crystal; space group; theory; result
AlCuCaP2; P3m1; r2SCAN+rVV10; "density 3.50 g cm⁻³; energy relative to competing phases 39 meV per atom; E_coh 4.29 eV/atom"
NaGeAs; R3m; r2SCAN+rVV10; "density 4.08 g cm⁻³; energy relative to competing phases -1 meV per atom; E_coh 3.11 eV/atom"
CsAs4F13; I-4; DFT-PBE; "density 3.30 g cm⁻³; energy relative to competing phases -12 meV per atom; E_coh 3.79 eV/atom"
Gd2O6Se; I-42m; DFT-r2SCAN; "density 6.44 g cm⁻³; E_coh 5.51 eV/atom"
Ga2CoMn7; Pmn2_1; DFT-r2SCAN; "density 6.93 g cm⁻³; E_coh 3.40 eV/atom; DOS(E_F) 0.56 per eV per atom"
Al3Sc3LiGe2; P-62m; DFT-PBEsol; "density 3.96 g cm⁻³; DOS(E_F) 0.38 per eV per atom"
LiSrN; P42/mmc; DFT-r2SCAN; "density 3.34 g cm⁻³; energy relative to competing phases -15 meV per atom; E_coh 3.33 eV/atom"
Be2Mn5CN; Pmm2; r2SCAN+rVV10; "density 5.17 g cm⁻³; E_coh 4.31 eV/atom; DOS(E_F) 0.34 per eV per atom"